First-principles data

| Formula | Space group | Method | Result |
|---|---|---|---|
| Li6Cd5SnSb4 (lithium cadmium tin antimonide) | I-4 | r²SCAN+rVV10 | unit cell volume (Z = 2) 744.6 Å³ |
| MgSnO2 (magnesium tin oxide) | Imma | PET-MAD-S 1.6+D3(BJ) (machine-learned potential) | unit cell volume 261.8 Å³; number of formula units Z 4; volume per atom 16.36 Å³ |
| BaSbSe2F | P-1 | r²SCAN+rVV10 | unit cell volume (20 atoms) 541.2 Å³ |
| YCuSb (yttrium copper antimonide) | P-6m2 | r²SCAN | unit cell volume (3 atoms) 66.21 Å³; volume per atom 22.07 Å³ |
| monoclinic GaTe | - | MS2 | unit cell volume 760.1 Å³; number of formula units Z 12 |
| RbAcS2 | P63/mmc | HSE06 | unit cell volume 528.2 Å³; number of formula units Z 4; volume per atom 33.01 Å³ |
| intermetallic Hf2Nb5 | I4/mmm | r²SCAN | unit cell volume (Z = 2) 268.4 Å³ |
| Ge2Cd2STe3 | P4/mmm | vdW-DF2 | unit cell volume 240.4 Å³; number of formula units Z 1 |
| intermetallic V3Re | Fm-3m | r²SCAN-L | unit cell volume (16 atoms) 217.0 Å³ |
| BaO (barium oxide) | P4/nmm | rev-vdW-DF2 | unit cell volume (Z = 2) 80.21 Å³ |
| GaAlIn2N3As | Pm | r²SCAN+SOC | unit cell volume 124.6 Å³; number of formula units Z 1 |
| 14H-SiC | - | PET-OMAD-S (machine-learned potential) | unit cell volume (Z = 14) 289.8 Å³ |
| K2PbCl4 (potassium lead chloride) | C2/m | r²SCAN | unit cell volume 438.4 Å³; number of formula units Z 2 |
| ScSi2NbO8 | I-4m2 | TM | unit cell volume 251.6 Å³; number of formula units Z 2; volume per atom 10.48 Å³ |
| ZrHf2CN2 | I4/mmm | PET-OMat-S (machine-learned potential) | unit cell volume 145.6 Å³; number of formula units Z 2 |
| intermetallic ScHfAl4 | F-43m | PBEsol | unit cell volume (24 atoms) 414.8 Å³ |
| Y3Te2Se | P-3m1 | LDA | unit cell volume (6 atoms) 154.0 Å³ |
| MgIn2SnSb4 (magnesium indium tin antimonide) | I-42m | r²SCAN | unit cell volume (16 atoms) 559.4 Å³ |
| YScInN3 (yttrium scandium indium nitride) | P3m1 | MACE-MPA-0 (machine-learned potential) | unit cell volume (6 atoms) 78.64 Å³ |
| Rb3Sn2F7 (rubidium tin fluoride) | Fmm2 | r²SCAN | unit cell volume 1080 Å³; number of formula units Z 4 |
| AlGa2BP4 | R3m | PBEsol | unit cell volume (hexagonal axes) 432.3 Å³; number of atoms in the cell 24 |
| ErPO4 | I4_1/amd | PBE | unit cell volume (Z = 4) 287.8 Å³ |
| Rb2NaInCl6 (rubidium sodium indium chloride) | Fm-3m | r²SCAN+rVV10 | unit cell volume 1106 Å³; number of formula units Z 4 |
| intermetallic MgRh6Pt | C2/m | PET-OMat-S (machine-learned potential) | unit cell volume 231.4 Å³; number of atoms in the cell 16 |